1. Sn2ZrSe6 (space group R-3): rVV10 ΔE$_f$ -0.57 eV atom⁻¹
2. ordered Sr$_{0.5}$Ca$_{0.5}$BiBS$_4$ (space group Cm): DFT-LDA (remark: doubtful: it includes the strain energy of another functional's geometry) ΔE$_f$ -0.95 eV atom⁻¹
3. C$_{11}$H$_9$F$_3$N$_4$O$_2$ (space group P$\bar{1}$): r2SCAN+rVV10 ΔE$_f$ -0.30 eV atom⁻¹
4. Rb₃Sc₂USe₆ (space group C2/m, no. 12): r2SCAN+rVV10 ΔE$_f$ -1.77 eV atom⁻¹